First-principles data

With DFT (r2SCAN), we obtain for SnGeSiO6 (P312) a max. thickness-shear k² of 0.1 %, a maximum effective transverse piezoelectric coefficient e31,f of 0.22 C/m2 and a max. energy harvesting FoM of 0.49 GPa.
With DFT (r2SCAN), we obtain for Fe3Pt (P2/m) (remark: doubtful: it includes the strain energy of another functional's geometry) an enthalpy of formation of -0.13 eV atom⁻¹.
Calculations on holes in cubic ordered In0.25Al0.75Sb (P-43m, No. 215) with HSE06+SOC yield a thermoelectric power at 900 K and a carrier density of 1e+18 cm⁻³ of 592 μV K⁻¹, a thermoelectric power at 900 K and a carrier density of 1e+19 cm⁻³ of 396 μV K⁻¹, a thermoelectric power at 900 K and a carrier density of 1e+20 cm⁻³ of 210 μV K⁻¹ and a thermoelectric power at 900 K and a carrier density of 1e+21 cm⁻³ of 83 μV K⁻¹.
Calculations on monoclinic N2 Rb2 Te1 (C2/c, No. 15) with r²SCAN+rVV10 yield a computed energy band gap of 1.85 eV.
With DFT (r2SCAN), we obtain for Ca8MgN4 (I4/m) a number of interstitial electrons per formula unit of 0.22.
With DFT (r2SCAN), we obtain for triclinic N1 O1 Ti10 (P-1, No. 2) (under uniaxial strain of +1% in the [001] direction) a DOS near EF (about ±0.4 eV) of 0.777 states/eV per atom, a strain energy per atom of 0.974 meV atom⁻¹ and an applied uniaxial stress (σ > 0 for tension) of 1.937 GPa.
Calculations on tetragonal In2 Ir1 Pd1 (P4/mmm, No. 123) with DFT (r2SCAN) yield a DOS at EF of 0.38 per eV per atom.
Calculations on triclinic H1 O5 P1 Pd1 (P-1, No. 2) with DFT (r2SCAN) yield an electron occupation of the 4d subshell per palladium atom of 7.9, a normalized first moment of the occupied Pd 4d projected density of states about the VBM of -3.88 eV, an electron occupation of the 1s subshell per hydrogen atom of 0.3, a normalized first moment of the occupied H 1s projected density of states about the VBM of -6.59 eV, an electron occupation of the 3p subshell per phosphorus atom of 1.0 and a normalized first moment of the occupied P 3p projected density of states about the VBM of -5.43 eV.
Calculations on antisite Cd on the Ag sublattice in wurtz-stannite AgCd2GaS4 with hybrid DFT (HSE06) (remark: further charges may be stable) yield a (+/0) defect level above the top of the valence band of 2.19 eV and a (+/0) defect level below the bottom of the conduction band of 0.03 eV.
With DFT (r2SCAN), we obtain for monoclinic Nb2 O6 Sr1 (P2_1/c, No. 14) a Sr-site Vzz of 6.79 ×10²¹ V/m², an electric field gradient asymmetry η at the strontium nucleus of 0.14, a size of the Sr NMR quadrupolar coupling CQ of 50.0 MHz and a highest ν_NQR(Sr) of 8.33 MHz.
With DFT (r2SCAN), we obtain for tetragonal Ba3 Zn2 (P4/mmm, No. 123) a resistivity–mean free path product along the worst axis of 60.7 ×10⁻¹⁶ Ω m² and a transport spin polarisation of -4 %.
Calculations on tetragonal B2 Ga1 Ni5 Sc2 (P4/mbm, No. 127) with DFT (r2SCAN) yield a mean Bader charge on scandium atoms of 1.58 e, a mean Bader charge on nickel atoms of -0.44 e, a mean Bader charge on gallium atoms of 0.08 e and a mean Bader charge on boron atoms of -0.51 e.
With r²SCAN+rVV10, we obtain for Ti4MoWSe2Te10 (Cm) (-1% uniaxial strain along [010]) a V/N of 26.0 Å³/atom.
Calculations on orthorhombic Mg1 Te1 (Pmmn, No. 59) (T/K = 300) with r²SCAN+rVV10 yield a median phonon group velocity (heat-carrying modes, minimum-κ direction) of 0.80 km/s and a median lifetime of heat-carrying phonons along the direction of lowest thermal conductivity of 20 ps.
Calculations on orthorhombic Mn1 Nd1 Si2 (Cmcm, No. 63) with DFT (r2SCAN) yield a largest local spin moment inside an atomic sphere, neglecting 4f moments of 3.24 μB.
With DFT (r2SCAN), we obtain for trigonal K1 O6 Ta1 Te1 (P-31c, No. 163) a hull distance of 62 meV atom⁻¹, a cohesive energy of 5.19 eV atom⁻¹, a D_calc of 5.15 g cm⁻³ and a spin-orbit-corrected formation energy per atom of -2.054 eV atom⁻¹.
With DFT (r2SCAN), we obtain for orthorhombic F4 K2 Pb1 (Pbam, No. 55) an electron occupation of the 2p subshell per fluorine atom of 5.7 and a normalized first moment of the occupied F 2p projected density of states about the VBM of -2.48 eV.
With DFT (r2SCAN), we obtain for orthorhombic Bi1 C1 Sc3 (Cmmm, No. 65) a magnetic moment of 0.05 μB/atom.
Calculations on PdCu3 on In2AsP(110) with DFT (r2SCAN) yield an areal energy density of the interface of 0.58 J/m^2.
Calculations on Y8Ga3Te4S (R-3m) with r²SCAN+rVV10 yield a Ga-site Vzz of 7.17 ×10²¹ V/m², an electric field gradient asymmetry η at the gallium nucleus of 0.47, a size of the Ga NMR quadrupolar coupling CQ of 29.6 MHz, a highest ν_NQR(Ga) of 15.4 MHz, a S-site Vzz of 1.55 ×10²¹ V/m² and an electric field gradient asymmetry η at the sulfur nucleus of 0.00.
With DFT (PBEsol), we obtain for the (010) surface of BaRh2In5 (Immm) (15.6 Å film) a work function φ of 3.66 eV.
Calculations on monoclinic As6 Ca3 Ce2 Th1 (C2/m, No. 12) with r²SCAN+rVV10 yield an energy offset between the first and second valence bands of 0.00 eV.
Calculations on half-Heusler TaRhSn with hybrid DFT (HSE06) yield a computed energy band gap of 1.63 eV.
Calculations on tetragonal Ni3 Rh1 Si4 Zr2 (P-4m2, No. 115) with DFT (r2SCAN) yield a mean Bader charge on zirconium atoms of 1.70 e, a mean Bader charge on nickel atoms of -1.08 e, a mean Bader charge on rhodium atoms of -1.39 e and a mean Bader charge on silicon atoms of 0.31 e.
Calculations on ScCoAl2 (Cmcm) with DFT (r2SCAN) yield a modulus of elasticity in shear of 59.3 GPa, a Young's modulus of 152 GPa, a Poisson's ratio (μ) of 0.28, a D_calc of 4.17 g cm⁻³, a bulk modulus of elasticity of 113 GPa and a universal anisotropy of 0.82.
With r²SCAN+rVV10, we obtain for tetragonal Ag1 Ba1 Se2 (P4/nmm, No. 129) an optical absorption per unit volume of a small spherical particle in water between 400 and 700 nm of 9.5 μm²/μm³ and an optical absorption per unit volume of a small spherical particle in water between 700 and 1350 nm of 24 μm²/μm³.
Calculations on orthorhombic Cr5 La5 O14 (Pmc2_1, No. 26) with r²SCAN+U yield a V/N of 12.2 Å³/atom.
With r²SCAN+SOC, we obtain for electrons in Mg3NF3 (Pm-3m) a thermoelectric power at 300 K and a carrier density of 1e+18 cm⁻³ of -379 μV K⁻¹, a thermoelectric power at 300 K and a carrier density of 1e+19 cm⁻³ of -191 μV K⁻¹ and a thermoelectric power at 300 K and a carrier density of 1e+20 cm⁻³ of -57 μV K⁻¹.
With r²SCAN, harmonic, we obtain for hexagonal Ni3Sn a r2SCAN rms vibrational amplitude of Sn per Cartesian direction at 298 K of 0.0662 angstrom.
With DFT (r2SCAN), we obtain for the tetragonal Al1 Au4 La2 Zn3(112) surface (P-4m2, No. 115) (outermost layer AuZn, subsurface La2Au2ZnAl) a directionally averaged tensile surface stress of 0.9 N/m.
With DFT (r2SCAN), we obtain for monoclinic Ag2 Au6 Zn3 (C2/m, No. 12) an imaginary part of the interband dielectric function at 3 eV of 6.5 and an imaginary part of the interband dielectric function at 5 eV of 4.2.
With DFT (r2SCAN), we obtain for orthorhombic Mo3 Ti4 Zn1 (Pmmm, No. 47) a stiffness coefficient c44 of 55.6 GPa, a stiffness coefficient c55 of 23.4 GPa and a stiffness coefficient c66 of 52.9 GPa.